DFT results

compound & symmetry & system & theory & exfoliation energy in HSE06+TS [meV/Å²] \\
\hline
triclinic Co₄(HPO₂Cl)(H₂PO₂)₃Cl₄·4H₂O & P1 & scheme: MBD-FI, parts: layers & HSE06+TS (on r2SCAN+U+rVV10's structures) & 10.4 \\